Fe2Hf3Si3 (Cmcm, #63) was studied in r2SCAN, where its volume of the unit cell (Z = 4) equals 495.4 Å³ and its volume per atom equals 15.48 Å³.
Sr2SbNbO6 (P4/mmm) was studied in SevenNet-0 (machine-learned potential), where its volume of the unit cell equals 146.1 Å³ and its number of atoms in the cell equals 10.
Within r²SCAN+rVV10, SbSe3 (C2) is found to have a volume of the unit cell of 487.8 Å³ and a number of formula units Z of 4.
α-SnS (Pnma) was studied in rev-vdW-DF2, where its volume of the unit cell equals 196.5 Å³ and its number of formula units Z equals 4.
Within r²SCAN+D4, α-ILiO3 is found to have a volume of the unit cell (10 atoms) of 130.6 Å³.
perovskite-type NbO3Rb (Amm2, #38) was studied in r2SCAN, where its volume of the unit cell equals 137.9 Å³ and its number of atoms in the cell equals 10.
Within r²SCAN+rVV10, BaSrAu2As2 (P-3m1) is found to have a volume of the unit cell of 153.8 Å³ and a number of formula units Z of 1.
Within r2SCAN, Ga2O5Zn2 (C2/m, #12) is found to have a volume of the unit cell (144 atoms) of 1483 Å³.